Ba7 Pd3 Sr1 in Cm, #8
functional: r2SCAN+rVV10
bulk modulus: 13 GPa

ScTaSi2O8 in I-4m2
functional: r2SCAN
strongest IR peak position: 869 cm^-1
IR intensity of the most intense mode: 5386 km/mol
total IR intensity: 12894 km/mol
highest polar longitudinal optical phonon frequency: 1120 cm^-1

As1 Hg1 O6 Pt1 in P-31c, #163
functional: HSE06
calculated bandgap energy: 0.00 eV

B5 O12 Tm3 in Pmna, #53, substitutional N impurity at the O site, Wyckoff position 4g (0.25, 0.34, 0.25)
functional: r2SCAN with HSE06 band edges
remark: further charges may be stable; 4f levels left out
(0/1-) defect level above the top of the valence band: 2.04 eV
(0/1-) defect level below the bottom of the conduction band: 5.13 eV

Br1 Cl1 K2 in R-3m, #166
functional: r2SCAN+rVV10 shifted to the HSE06 gap
n_∞: 1.58
high-frequency dielectric constant: 2.50
index of refraction n for 589 nm light: 1.60
optical anisotropy Δn in the long-wavelength limit: 0.001
birefringence Δn at 589 nm: 0.001
Abbe value: 43

Al1 Ga1 Nb2 Sb2 in P-4m2, #115
functional: r2SCAN
volume per atom: 19.4 Å3/atom

Cs1 Te4 Tl1 Y2 in P-6m2, #187
functional: PET-MAD-S 1.6 (machine-learned potential)
remark: without LO-TO splitting
highest Γ-point phonon frequency: 193 cm^-1

As1 Ca1 Fe1 O5 in P2_12_12_1, #19
functional: r2SCAN+U
electron effective mass for density of states calculations: 25 mₑ
conduction band effective density of states N_c at room temperature: 3.1e+21 per cm³
energy offset of the next same-spin conduction band: 0.00 eV
hole eff. mass: 6.6 mₑ
valence band DOS mass: 4.6 mₑ
N_V (300 K): 2.5e+20 per cm³

orthorhombic magnesium germanium nitride, temp. 300 K
functional: r2SCAN
median mean free path (MFP) of heat-conducting phonons: 280 nm
median group velocity of heat-carrying phonons: 4.3 km s⁻¹
median relaxation time of heat-carrying phonons: 59 ps

Br6 Ca1 Mg1 Tl2 in R-3, #148
functional: r2SCAN+rVV10 shifted to the HSE06 gap
direct absorption onset at α = 1 μm⁻¹: 4.77 eV
calculated optical absorption onset relative to E_g: 0.08 eV
direct absorption onset at α = 10 μm⁻¹: 4.99 eV
α at 589 nm (direct transitions only): 0.00 per μm
ideal PCE at 0.5 μm absorber thickness (direct transitions only): 0.0 %

CsPrZnTe3 in Cmcm
functional: r2SCAN+rVV10
remark: 4f levels left out
pressure coefficient of the band gap dE_g/dP: -115 meV/GPa
calculated derivative of the band gap with respect to ln V: 2.24 eV
calculated slope of the minimum direct gap vs. ln(V/V_0): 1.01 eV
hydrostatic bulk modulus: 19.6 GPa

Al1 Ga3 N4 in Cm, #8, Ga vacancy, Wyckoff position 2a (0.25, 0, 0.58)
functional: r2SCAN with HSE06 band edges
(0/1-) defect level above the top of the valence band: 1.60 eV
(0/1-) defect level below the bottom of the conduction band: 2.12 eV
(2-/3-) defect level above the top of the valence band: 2.78 eV
(2-/3-) defect level below the bottom of the conduction band: 0.95 eV

Sr2Bi2O7 in Imma
functional: r2SCAN
Bader volume averaged over Sr sites: 17.1 Å^3
Bader volume averaged over Bi sites: 12.9 Å^3
Bader volume averaged over O sites: 15.2 Å^3

Ca1 Hg1 P4 Sn2 in I-4, #82, (0 0 1) slab
functional: r2SCAN+rVV10
remark: may be polar
surface energy σ: 0.75 J m⁻²

Pt2CuZn in Fm-3m
functional: r2SCAN
real relative permittivity (n² − k²) at 633 nm: -4.9
imaginary part of the dielectric constant at a wavelength of 633 nm: 21

CsCl-type LaHg in Pm-3m, (100) surface, ending in La over Hg
functional: r2SCAN
WF: 2.98 eV